Computed values

We ran r2SCAN on Pd₂Zn₅ (space group C2/c) and found that its hull distance is 33 meV/atom, its atomization energy per atom is 2.60 eV/atom, its density of states at the Fermi level is 0.28 per eV per atom, its unrenormalized Sommerfeld coefficient γ_0 is 4.69 mJ/(mol K²) and its D_calc is 9.12 g/cm³.

When GaIr₄La₂Sn₃ (space group P4̄m2) is calculated with r2SCAN, the hull distance is 32 meV/atom, the atomization energy per atom is 5.59 eV/atom, the density of states at the Fermi level is 0.64 per eV per atom, the unrenormalized Sommerfeld coefficient γ_0 is 15.2 mJ/(mol K²), the D_calc is 11.51 g/cm³ and the SOC-corrected formation energy is -0.677 eV/atom.

When Ti2Ta5Nb5 (space group C2/m) is calculated with r2SCAN, the hull distance is 36 meV/atom, the atomization energy per atom is 6.75 eV/atom, the density of states at the Fermi level is 1.42 per eV per atom, the unrenormalized Sommerfeld coefficient γ_0 is 40.2 mJ/(mol K²), the D_calc is 11.33 g/cm³ and the SOC-corrected formation energy is 0.027 eV/atom.

When CrO₄Pd (space group I4₁md) is calculated with r2SCAN, the hull distance is 33 meV/atom, the atomization energy per atom is 4.46 eV/atom, the density of states at the Fermi level is 0.20 per eV per atom, the unrenormalized Sommerfeld coefficient γ_0 is 2.88 mJ/(mol K²) and the D_calc is 6.16 g/cm³.